Calculated properties

Compound, Symmetry, Method, Remark, Total magnetic moment per formula unit [μ_B]
K2MgSn, P21/m, DFT (r2SCAN), -, 0.00
VSnHfSe6, "P3m1, #156", DFT (r2SCAN), another spin order may be lower, 1.08
CrCuTe4, "P2/m, #10", optPBE-vdW, other calculations of this phase find no net moment, 2.63
B2O3, "Ia-3, #206", DFT (r2SCAN), -, 0.00
Pd5CdAs, "P4/mmm, #123", DFT (r2SCAN), -, 0.00
CsRb3Ir4Ta4O24, "C2, #5", DFT (r2SCAN), -, 0.00
CaNdV2O5, P4/mmm, r²SCAN+rVV10, doubtful; another spin order may be lower, 6.18
LiCo4Ge6, "I-42m, #121", DFT-PBE, -, 0.00
TiRhNi2, "I4/mmm, #139", SCAN+rVV10, another spin order may be lower, 1.04
MgB2C2, "P-31m, #162", DFT-PBEsol, -, 0.00
MgFe3Ru3P4, P-6m2, DFT (r2SCAN), -, 0.00
Mn2BeAl, "P4/mmm, #123", DFT (r2SCAN), -, 5.75
Hf3Si2N2, P63/mmc, DFT (r2SCAN), -, 0.00
PtIrO4, "P2/m, #10", DFT (r2SCAN), -, 0.00
RhPS, "P213, #198", DFT (r2SCAN), -, 0.00
CuAl2-type FeGe2, -, OFR2, other calculations of this phase find no net moment, 1.35
C14H8CuN6O2, "P-1, #2", r²SCAN+rVV10, -, 1.00
Li2Co(CO3)2, P21/c, r²SCAN+U, -, 0.00
MnNi12Ag3, P4/mmm, DFT (r2SCAN), another spin order may be lower, 10.68
Re3B, "P6322, #182", DFT (r2SCAN), -, 0.00
WMoO4, "Cmmm, #65", r²SCAN+U, -, 4.00
NbZrTiO6, "P3m1, #156", DFT (LDA), another spin order may be lower, 0.89
Na2LiVO4, Pc, r²SCAN+rVV10, -, 0.00
FeCo, "Pm-3m, #221", DFT-PBEsol, -, 4.42
Cs2Zn3Sn2S8, "C2, #5", DFT (r2SCAN), -, 0.00
PuRhIn, "P-62m, #189", BLYP+SOC, not the ground state, 4.68
ThMg15, "P-6m2, #187", BEEF-vdW, -, 0.00
Y2TiInN, "P4/mmm, #123", hybrid DFT (HSE06), -, 1.90
CaMgMnGa2, "P4/mmm, #123", DFT-PBEsol, another spin order may be lower, 0.58
WRh2, "Pnma, #62", DFT (r2SCAN), -, 0.00
cubic perovskite CaVO3, -, DFT-PBE, doubtful, 0.34
MgAl8, "I4/mmm, #139", r²SCAN+rVV10, -, 0.00